Simulation summary

r2SCAN predicts that AuBa4AsS3 in P6_3/mmc has a conventional cell volume (18 atoms) of 563.6 Å³.